Calculated properties

## monoclinic KH<sub>2</sub>PO<sub>3</sub>S [Cm]
vdW-DF results
unit cell volume (16 atoms): 240.3 Å³

## monoclinic Sn<sub>7</sub>Ga<sub>16</sub>AgO<sub>32</sub> [Cm]
r²SCAN results
unit cell volume (Z = 2): 1632 Å³